When intermetallic BaSr4Ca2 (C2/m) is calculated with r2SCAN, the incompressibility is 12 GPa. We ran r2SCAN on intermetallic DyZnGa (P63/mmc) and found that its ε_1 at 633 nm is -4.9 and its imaginary dielectric function ε_2(633 nm) is 13. We ran LDA on intermetallic Pd2Al (Pnma) and found that its average DOS within approximately ±0.4 eV of the Fermi level is 0.370 states/eV per atom. We ran r2SCAN on intermetallic PdPt8Al2 (C2/m) and found that its ħω_p is 3.62 eV, its √⟨v_F²⟩ is 3.36 ×10⁵ m/s, its ρλ is 14.6 ×10⁻¹⁶ Ω m², its minimum unscreened plasma frequency is 3.20 eV, its maximum plasma energy ħω_p is 3.82 eV and its ρλ along the most favorable axis is 12.4 ×10⁻¹⁶ Ω m². We ran r2SCAN on intermetallic Ni5Ga (Cmmm) and found that its net spin moment is 0.38 μ_B/atom. When the trigonal La2O2S(01-11)/orthorhombic Cu2CdGeS4(010) interface is calculated with r2SCAN+rVV10, the interfacial work of separation is 0.47 J/m2, the shortest distance across the interface is 2.02 Å and the interface dipole is -0.82 eV. When scandium telluride (Sc2Te3) (R-3) is calculated with r2SCAN shifted to the HSE06 gap+SOC, the computed E_onset − E_g is 0.21 eV, the energy at which direct absorption first reaches 10 per micrometre is 1.66 eV, the absorption coefficient at 589 nm from direct transitions is 25 per μm and the theoretical maximum power conversion efficiency of a 0.5 μm thick solar cell from direct absorption is 16.4 %. When Cd2Zn2SSe3 (R3m) is calculated with PBEsol, the volume is 24.3 Å³/atom. We ran PBEsol+DMFT on Ba2NiSbO6 (Fm-3m) and found that its largest screened d-shell local moment in the paramagnetic phase is 0.694 μ_B, its largest equal-time local magnetic moment of any d shell is 1.408 μ_B and its quasiparticle mass renormalisation is 2.481. When K2Ca2NpO6 (C2/m) is calculated with r2SCAN, the nearest-neighbour Np–O distance is 2.07 Å, the nearest-neighbour Ca–O distance is 2.33 Å and the nearest-neighbour K–O distance is 2.76 Å. We ran HSE06 on Cr on Sn's site in La3Ga5SnO14 (P321) (remark: By its imaginary polar vibration the perfect crystal would distort at 0 K, and these numbers are for the undistorted form) and found that its trap level E_t − E_v (+/2+) is 0.53 eV, its trap depth E_c − E_t (+/2+) is 4.64 eV, its trap level E_t − E_v (0/+) is 1.14 eV, its trap depth E_c − E_t (0/+) is 4.03 eV, its trap level E_t − E_v (−/0) is 2.25 eV and its trap depth E_c − E_t (−/0) is 2.93 eV. When potassium lithium tin fluoride (KLi2SnF8) (P-1) is calculated with r2SCAN, the computed minimum direct band gap is 2.39 eV and the computed E_gap with SO coupling is 2.38 eV. We ran r2SCAN+rVV10 with HSE06 band edges on a cubic Ag2MoO4(111)/rhombohedral Al4C3(0001) heterostructure and found that its valence-band edge of the film above that of the substrate is -2.13 eV and its conduction-band edge of the film above that of the substrate is -0.78 eV. We ran r2SCAN on the a-Al2O3/crystalline Ti3Hf interface (remark: a learned potential made the glass) and found that its separated-electrode WF is 4.084 eV and its unrelaxed work of separation is 4.193 J/m2. We ran r2SCAN+rVV10 on the rhombohedral Bi2Te2Se(0001)/orthorhombic CuSbS2(100) interface and found that its interfacial work of separation is 0.27 J/m2, its shortest distance across the interface is 3.47 Å and its interface dipole is -0.13 eV. We ran r2SCAN on intermetallic LaNiCuSn2 (P4/nmm) and found that its modulus of rigidity (G) is 36.2 GPa, its Young modulus is 96.2 GPa, its ν is 0.33, its ρ is 7.96 g/cm³ and its bulk modulus of elasticity is 94.0 GPa. When BaY2WTe6 (P21/m) is calculated with r2SCAN, the formation enthalpy is -1.26 eV per atom. When intermetallic Ti4AuZn3 (Pmma) is calculated with r2SCAN, the (ρλ)_max (worst transport axis) is 29.9 ×10⁻¹⁶ Ω m² and the spin polarization P of the electric current is -13 %. We ran MACE-MPA-0 (machine-learned potential) on indium chromium nickel selenide (InCr4NiSe8) (F-43m) and found that its volume is 21.3 Å³/atom. In the lab, SrSe (Fm-3m) shows a band gap of 3.81 eV (NaCl type, single crystal, 2 K, indirect, X conduction band to Gamma valence band). When rock-salt SrSe (Fm-3m) (after r2SCAN+rVV10 structural relaxation) is calculated with HSE06, the computed band gap is 3.06 eV. We ran r2SCAN on barium rhenium oxide (Ba16Re6O37) (C2/m) and found that its conduction-band density-of-states effective mass is 1.7 mₑ, its effective conduction band density of states (300 K) is 5.5e+19 cm⁻³, its energy separation between the two lowest conduction bands is 0.20 eV, its hole eff. mass is 1.6 mₑ, its DOS effective mass m*_DOS (holes) is 4.0 mₑ and its effective density of states in the valence band at 300 K is 2e+20 cm⁻³. We ran r2SCAN on scandium rhodium germanide (Sc3Rh4Ge) (P4/mmm) and found that its average Bader volume per Sc atom is 9.7 Å³, its average Bader volume per Rh atom is 20.2 Å³ and its average Bader volume per Ge atom is 15.4 Å³. We ran PET-MAD-S 1.6 (machine-learned potential) on K2MgGeS4 (I-42m) and found that its incompressibility is 29 GPa. We ran r2SCAN+rVV10 on the (001) surface plane of lead tin sulfide (PbSnS3) (Pnma) (terminated by S over Pb, from the bulk band edges) and found that its surface electron affinity is 4.42 eV. We ran r2SCAN+U on potassium thallium iron fluoride (K2TlFeF6) (P21/c) and found that its T_N is 3.7 K, its MFA critical temperature T_c is 5.3 K, its paramagnetic Curie–Weiss temperature is -7.4 K and its magnon bandwidth W is 0.66 meV. We ran HSE06 on CuAl2-type Zr2Ni (uniaxially strained by +2.25% along [110]) and found that its lowest zone-centre optic mode frequency (negative when imaginary) is 123.5 cm^-1. When p-type transport in Na3NpO4(OH)2 (Fdd2) is calculated with r2SCAN+SOC (remark: The undoped crystal's own electrons and holes change the coefficient by 10 μV/K or more up to 10¹⁸ per cm³ at 900 K, and the second set's often at heavier doping and lower temperature too. Those values hang on the gap, and on giving electrons and holes the same relaxation time. r2SCAN usually makes a gap too narrow. HSE06 gives these bands a gap of 3.14 eV; The holes are so heavy that they may hop rather than move in bands, which the calculation assumes), the maximum S²σ/τ at 300 K is 4.2 ×10¹⁰ W/(m K² s), the maximum S²σ/τ at 600 K is 3.9 ×10¹⁰ W/(m K² s) and the maximum S²σ/τ at 900 K is 3.4 ×10¹⁰ W/(m K² s). We ran r2SCAN on intermetallic Ca4MgGa2 (R-3m) and found that its interband part of Im ε(ω) at a photon energy of 0.5 eV is 44, its interband part of Im ε(ω) at a photon energy of 0.75 eV is 34, its interband part of Im ε(ω) at a photon energy of 1 eV is 32, its interband part of Im ε(ω) at a photon energy of 1.25 eV is 16, its interband part of Im ε(ω) at a photon energy of 1.5 eV is 15 and its interband part of Im ε(ω) at a photon energy of 2 eV is 12. We ran r2SCAN on the (001) surface of Y2NiRh (Amm2) (no spin) and found that its surface energy is 0.98 J/m2. When Ba6Ag5Sn (Immm) is calculated with r2SCAN, the C11 is 41.5 GPa, the C12 is 17.5 GPa, the C13 is 15.2 GPa, the C22 is 42.4 GPa, the C23 is 16.3 GPa and the C33 is 44.0 GPa. We ran r2SCAN+rVV10 on the (110) surface of MgZnSe2 (I-42d) (ending in MgZnSe2 over MgZnSe2) and found that its azimuthally averaged tensile surface stress is 0.2 N/m. When indium β-alumina (InAl11O17) is calculated with r2SCAN, the rms displacement of In along c at 298 K is 0.184 Å, the In RMS displacement ⊥ c at 298 K is 0.180 Å, the rms displacement of Al along c at 298 K is 0.063 Å, the Al RMS displacement ⊥ c at 298 K is 0.058 Å, the rms displacement of O along c at 298 K is 0.068 Å and the O RMS displacement ⊥ c at 298 K is 0.069 Å.